Simulation summary

* In2Al8P5Sb2As3 (space group Cm): r²SCAN unit cell volume 950.2 Å³, number of atoms in the cell 40
* YRu3AlSn (space group P63/mmc): r²SCAN unit cell volume (Z = 2) 217.9 Å³
* CrNbTe4 (space group P2/m): LDA cell volume 149.0 Å³, number of atoms in the cell 6
* AuSnBi (space group F-43m): rev-vdW-DF2 unit cell volume 328.1 Å³, number of atoms in the cell 12